DFT results

Bi2IrLiO6 in P21/c
functional: r2SCAN
Bi NQCC (absolute value): 280 MHz
highest ν_NQR(Bi): 46.7 MHz